Simulation summary

When C8H7BF3K (space group Pca21) is calculated with r²SCAN+rVV10, the absolute value of eQV_zz/h at the boron nucleus is 1.79 MHz and the position of the highest-frequency peak in the boron NQR spectrum is 0.896 MHz.

We ran HSE06 on Na3Dy2HoS6 (space group #12) (remark: 4f levels left out) and found that its calculated electronic band gap is 3.2 eV.

We ran r2SCAN on Li2Cu2O(SO4)2 (space group #77) and found that its calculated electronic band gap is 1.2 eV.

When stannite Cu2HgGeTe4 (space group #121) is calculated with r²SCAN+rVV10, the crystal density is 6.70 g/cc, the signed distance to the hull of all other phases (positive above) is 1 meV/atom, the cohesive energy is 2.99 eV atom⁻¹ and the density of states at the Fermi level is 0.03 per eV per atom. As measured, it has a density of 6.743 g/cm³ (tetragonal, calculated from X-ray cell).

When cadmium tetraphosphide (space group #14) (T = 300 K) is calculated with r2SCAN, the phonon frequency below which 50% of the heat is carried is 115 cm^-1 and the phonon frequency below which 90% of the heat is carried is 291 cm^-1.

We ran PBEsol on La3Al2 (space group #71) and found that its min. optical phonon freq. at Γ (imag. as negative) is -39.47 cm^-1.

We ran r²SCAN+rVV10 on Pbcn W2C(101) on P21/m MoTe2(001) and found that its work of separation per unit area is 1.89 J/m2, its shortest interatomic distance across the interface is 2.66 Å and its V_CPD is -0.478 eV.

When EuMoO4F (space group P21/c) is calculated with r2SCAN, the d_NN(Mo–O) is 1.73 Å and the d_NN(Eu–F) is 2.26 Å.

When AgZn3GaS5 (space group #1) is calculated with r2SCAN, the strongest IR peak position is 257 cm^-1, the IR intensity of the most intense mode is 246 km/mol, the total integrated IR intensity is 2648 km/mol and the maximum polar LO phonon wavenumber is 383 cm^-1.

We ran r2SCAN on Y6RhAl2 (space group #189) and found that its bulk modulus B is 58 GPa.

We ran GW (G₀W₀@r²SCAN) on Pr3SbO7 (space group Cmcm) (remark: 4f levels left out) and found that its calculated minimum direct energy gap is 5.34 eV, its QP renormalization factor Z_VBM is 0.77, its CBM quasiparticle weight Z is 0.83, its calculated band gap with SOC is 5.05 eV and its calculated lowest direct bandgap including spin-orbit interaction is 5.32 eV.

We ran r²SCAN+rVV10 on Ti3Sn5S12 (space group #6) and found that its elastic constant C46 is -1.9 GPa.

We ran r2SCAN on thulium monotelluride (space group #187) and found that its modulus of rigidity (G) is 44 GPa and its Young's modulus is 109 GPa.

When YMoGa (space group #129) is calculated with PBEsol, the min. optical phonon freq. at Γ (imag. as negative) is 100.4 cm^-1.

When CaZnSi2N4 (space group #82) is calculated with r2SCAN, the static ε_r is 12.

We ran r²SCAN+rVV10 on the ordered AgAlSe0.5S1.5(110) surface (space group #5) and found that its surface energy is 0.6 J/m2.

We ran r²SCAN+rVV10 shifted to the HSE06 gap on Rb3AlSb2 (space group #72) and found that its n_∞ is 2.61, its high-frequency dielectric constant is 6.82, its index of refraction at 589 nm is 3.10, its long-wavelength birefringence is 0.131, its double refraction for 589 nm light is 0.613 and its direct optical absorption onset E_onset at 1 μm⁻¹ is 1.57 eV.

When Rb2Tl2RhO6 (space group #12) is calculated with r2SCAN, the magnetization is 0.063 T and the degree of spin polarisation at the Fermi energy is -100 %.

We ran r²SCAN+rVV10 on C14H12BNO8 (space group P-1) and found that its electron density-of-states effective mass is 5.8 m0, its effective conduction band density of states (300 K) is 3.5e+20 per cm³, its E_CB2 − E_CB1 is 0.04 eV, its hole effective mass is 33 m0, its m_h* (DOS) is 12 m0 and its 300 K effective density of valence-band states N_V is 1.1e+21 per cm³.

When valence-band holes in defect chalcopyrite cadmium indium telluride is calculated with r²SCAN with spin–orbit coupling, the S (900 K, doping 1e+18 cm⁻³) is 631 uV/K, the S (900 K, doping 1e+19 cm⁻³) is 438 uV/K, the S (900 K, doping 1e+20 cm⁻³) is 251 uV/K and the S (900 K, doping 1e+21 cm⁻³) is 97 uV/K.

When valence-band holes in CaAlSiH (space group #156) is calculated with r²SCAN with spin–orbit coupling (remark: The undoped crystal's own electrons and holes change the coefficient by 10 μV/K or more up to 10¹⁸ per cm³ at 600 K and up to 10¹⁹ at 900 K, and the second set's often at heavier doping and lower temperature too. Those values, of which some even have their sign reversed, hang on the gap, and on giving electrons and holes the same relaxation time. r2SCAN usually makes a gap too narrow. HSE06 gives these bands a gap of 0.89 eV), the maximum S²σ/τ at 300 K for abs(S) ≥ 100 μV/K is 2.7 ×10¹⁰ W/(m K² s) and the maximum S²σ/τ at 600 K for abs(S) ≥ 100 μV/K is 11 ×10¹⁰ W/(m K² s).

We ran r2SCAN on Ti5Ga4 (space group #193) and found that its pressure derivative of the highest mode frequency is 3.5 cm-1/GPa, its Grüneisen constant of the highest-frequency vibration is 1.28, its lowest mode Grüneisen constant from 50 cm-1 upwards is -0.4 and its bulk modulus is 118 GPa.

We ran r²SCAN+DMFT at 600 K on NiBO2 (space group #122) (double counting: following, bands: r2scan, kelvin: 600) and found that its fraction of states at the poorer edge of the gap from a single magnetic species in dynamical mean-field theory is 0.00 %.

When Ca5PuN4 (space group #12) is calculated with r2SCAN, the b-axis electron effective mass is 2.1 m0, the electron effective mass along a direction 2° from [100] is 3.4 m0 and the conduction-band effective mass at 2° from the normal to the (001) plane is 18 m0.

When Tb2CuGe4O12 (space group P-1) is calculated with r2SCAN (remark: 4f moments left out; the magnetic order is undecided), the max. atomic moment is 0.71 Bohr magnetons, the magnetization is 0.00 T and the E(lowest non-FM order) − E(FM) is 0.0 meV per magnetic atom.

We ran r²SCAN with HSE06 band edges on the point defect F_S in AgScS2 (space group #164) (optimal growth conditions for forming the defect) and found that its ΔE_f(q = +1) with the Fermi energy at the VBM is 0.12 eV and its ΔE_f(q = -1) with the Fermi energy at the VBM is 3.62 eV.

When Mg2Ga4Al (space group #139) is calculated with r2SCAN, the worst-axis resistivity scaling figure of merit ρ_0 × λ is 27.4 ×10⁻¹⁶ Ω m².

We ran SCAN+rVV10 on W4C3 (space group #65) and found that its enthalpy of formation is 0.2 eV atom⁻¹.

We ran r2SCAN on Ni4GaB (space group #71) and found that its mean Bader basin volume V_Bader of Ni is 10.8 Å3, its mean Bader basin volume V_Bader of Ga is 11.7 Å3 and its mean Bader basin volume V_Bader of B is 6.3 Å3.

When ScNb (space group #11) is calculated with r2SCAN, the lightness (L*) is 83, the a* coordinate in CIELAB color space is 0.00, the CIELAB b* is 0.00 and the C*_ab is 0.00.

When amorphous 62TiO2–27GeO2–11ZrO2 (mol%) is calculated with r²SCAN+rVV10 (remark: a learned potential made the glass), the amorphous limit of thermal conductivity (Cahill–Pohl) at 300 K is 1.1 W/m·K, the Cahill-Pohl lower limit to the thermal conductivity at high T is 1.4 W/m·K, the longitudinal sound velocity v_l is 6.10 km s⁻¹ and the transverse sound speed c_T is 3.27 km s⁻¹.

When rubidium monofluorophosphate (space group #62) is calculated with r2SCAN, the V_zz(P) is 9.90 ×10²¹ V/m², the EFG asymmetry parameter η at the P site is 0.03, the V_zz(F) is 15.6 ×10²¹ V/m² and the EFG asymmetry parameter η at the F site is 0.02.